When Cs₃Tb₂US₆ (C2/m, no. 12) is calculated with r2SCAN+rVV10, the nearest-neighbour bond length d(Tb–S) is 2.78 angstrom, the nearest-neighbour bond length d(U–S) is 2.83 angstrom and the nearest-neighbour bond length d(Cs–S) is 3.45 angstrom.